Computed values

compound	space group	system	measured	functional	result
caesium sulfide	Fm-3m, no. 225	spin-restricted	Cs2S (Pnma): formation enthalpy = -339 kJ/mol, or -1.17 eV/atom (298 K)	r2SCAN+rVV10	ΔHf -1.3 eV atom⁻¹
Ca3Cd2	P4/mbm, no. 127	-	-	r²SCAN	calculated density 3.60 g/cm^3; energy relative to the most stable decomposition products 13 meV atom⁻¹; cohesive energy 1.98 eV atom⁻¹; DOS at the Fermi level 0.76 per eV per atom